Hf2Ir3Ni3 [Pmmm] was studied in MACE-MPA-0 (machine-learned potential), where its unit cell volume equals 115.8 Å³ and its number of atoms in the cell equals 8. CoTiF₆ [Fm-3m] was studied in GGA-PBEsol (remark: not the ground state), where its unit cell volume (Z = 4) equals 458.8 Å³. LuTi2Al3Ga [Fmm2] was studied in OFR2, where its unit cell volume equals 486.2 Å³, its number of formula units Z equals 4 and its volume per atom equals 17.36 Å³. Ba₂TiVS₆ [P-3m1] was studied in r²SCAN, where its unit cell volume (Z = 1) equals 226.5 Å³ and its volume per atom equals 22.65 Å³. LiAgF₄ [I-4] was studied in r²SCAN, where its unit cell volume equals 169.3 Å³, its number of atoms in the cell equals 12 and its volume per atom equals 14.11 Å³. Ba3Mg2 [P-3m1] was studied in PET-OMAD-S (machine-learned potential), where its unit cell volume (5 atoms) equals 231.4 Å³. Within r2SCAN+U, MgFe₂F₆ [P-1] is found to have a unit cell volume of 210.4 Å³, a number of atoms in the cell of 18 and a volume per atom of 11.69 Å³. Within PET-OMat-S (machine-learned potential), Ni₂InBi₃ [P4₂/mcm] is found to have a unit cell volume of 282.7 Å³ and a number of atoms in the cell of 12. Within r2SCAN+rVV10, alpha-quartz-type GaAsO₄ is found to have a unit cell volume (Z = 3) of 239.6 Å³. Within r²SCAN, Ag2InGaSe4 [I-4] is found to have a unit cell volume of 446.6 Å³ and a number of formula units Z of 2. Ga4AlInAs2Sb4 [C2] was studied in r2SCAN-L, where its unit cell volume (Z = 2) equals 670.4 Å³ and its volume per atom equals 27.94 Å³. Within MACE-MPA-0 (machine-learned potential), Co₁₀B₄CTe [I422] is found to have a unit cell volume (Z = 2) of 297.4 Å³.